Computed values

compound	space group	functional	share of polar phonons in the pure crystal's scattering of electrons at 900 K [%]	ratio of the best axis's peak power factor with electrons at 900 K by AMSET to the worst axis's at that doping	peak power factor with electrons at 900 K by AMSET along the best axis [μW/(cm K²)]	conductivity with 10¹⁹ electrons per cm³ at 900 K by AMSET [S/cm]	mobility with 10¹⁹ electrons per cm³ at 900 K by AMSET [cm²/(V s)]
InTeS	No. 14	AMSET without the carriers' screening of phonons (r2SCAN's bands fitted to HSE06's, with spin-orbit coupling)	94	1.9	13.2	47	19
AgCuB2Se4	P2221	AMSET without the carriers' screening of phonons (r2SCAN's bands fitted to HSE06's, with spin-orbit coupling)	88	3.0	11.8	38	24